PET-OMat-S (machine-learned potential) run on Ru-Ag compound RuAg₂ (space group No. 225) finished: unit cell volume (12 atoms) = 242.2 Å³
DFT (r2SCAN) run on copper indium fluoride (CuInF₅) (space group No. 15) finished: unit cell volume = 373.8 Å³, number of atoms in the cell = 28, volume per atom = 13.35 Å³
DFT (r2SCAN) run on BiO₆PPb₂ (space group No. 36) finished: unit cell volume = 632.4 Å³, number of formula units Z = 4
BEEF-vdW run on Ba2NiGe (space group R3m) finished: unit cell volume (hexagonal axes) = 444.6 Å³, number of formula units Z = 3, volume per atom = 37.05 Å³